{"compound": "O6Pt3Sr", "space_group": "Cmmm", "method": "r2SCANh", "unit cell volume [Å³]": 244.0, "number of formula units Z": 2}
{"compound": "TbBiCu2O2S2", "space_group": "P4mm", "method": "HSE06", "unit cell volume [Å³]": 125.4, "number of atoms in the cell": 8}
{"compound": "tungsten trisulphide", "space_group": "Cmce", "method": "PET-OMAD-S (machine-learned potential)", "unit cell volume [Å³]": 764.6, "number of formula units Z": 8, "volume per atom [Å³]": 23.89}
{"compound": "Br6CdCs2Pb", "space_group": "P4/mmm", "method": "PET-OMat-S (machine-learned potential)", "cell volume [Å³]": 392.6, "number of atoms in the cell": 10, "volume per atom [Å³]": 39.26}
{"compound": "TiAsTe", "space_group": "Immm", "method": "r2SCAN+rVV10", "volume of the conventional unit cell [Å³]": 240.5, "number of formula units Z": 4}
{"compound": "InSbSn", "space_group": "F-43m", "method": "PBEsol", "volume of the conventional unit cell [Å³]": 374.5, "number of atoms in the cell": 12}
{"compound": "MoS2Se2Sn", "space_group": "C2/m", "method": "r2SCAN+rVV10", "cell volume [Å³]": 272.6, "number of atoms in the cell": 12}
{"compound": "AuCs3F6", "space_group": "P4/mnc", "method": "r2SCAN", "volume of the conventional unit cell (20 atoms) [Å³]": 450.8, "volume per atom [Å³]": 22.54}
{"compound": "AsBa2I", "space_group": "R3m", "method": "r2SCAN", "cell volume (hexagonal axes) [Å³]": 507.7, "number of atoms in the cell": 12}
{"compound": "sodium pentafluorotellurate(IV)", "space_group": "Pnma", "method": "r2SCAN+rVV10", "volume of the unit cell (Z = 4) [Å³]": 410.8}
{"compound": "rocksalt rubidium fluoride", "method": "BLYP", "cell volume V [Å³]": 195.6, "number of atoms in the cell": 8}
{"compound": "Cd2S7Zn5", "space_group": "R3m", "method": "PET-MAD-S 1.6 (machine-learned potential)", "cell volume V (hexagonal axes) [Å³]": 888.0, "number of atoms in the cell": 42}